MgTa2N4 in #63, neutral interstitial hydrogen, 42-site supercell, all Δμ = 0 relative to the elemental phases
functional: r2SCAN meta-GGA
formation energy E_f: 0.12 eV

Ti4ZnN2 in #63, neutral vacant nitrogen site, 42-site supercell, all Δμ = 0 relative to the elemental phases
functional: HSE06 hybrid DFT
remark: doubtful: it includes the strain energy of another functional's geometry
formation energy E_f: 4.49 eV